First-principles data

We ran GGA-PBEsol on Fe11Ni2Co2Pt (Pmmm) (far pair) (remark: doubtful: the reference from which the result counts may be unsound) and found that its pairwise interaction energy ΔE_int (positive = repulsive) is 0.040 eV.
When Na6Ca3Ge3Se2Br16 (P1) (close pair) is calculated with DFT-LDA (remark: doubtful: it includes the strain energy of another functional's geometry), the pairwise interaction energy ΔE_int (positive = repulsive) is -0.890 eV.
When Al6Zr5Hf (C2/m, no. 12) (intermediate defect pair) is calculated with MACE-MPA-0 (machine-learned potential), the pairwise interaction energy ΔE_int (positive = repulsive) is 0.005 eV.